DFT results

InGaAl2O6 (space group C2/c) | r²SCAN | highest phonon frequency 915 cm-1 | highest longitudinal phonon frequency at gamma 915 cm-1 | mean phonon frequency 426 cm-1 | Debye temperature of the mean phonon frequency 817 K | widest phonon gap 31 cm-1 | zero point energy 79.2 meV/atom
La4NiCo3O12 (space group P-1) | r²SCAN+U | highest phonon frequency 658 cm-1 | highest longitudinal phonon frequency at gamma 647 cm-1 | mean phonon frequency 317 cm-1 | Debye temperature of the mean phonon frequency 608 K | widest phonon gap 0 cm-1 | zero point energy 58.9 meV/atom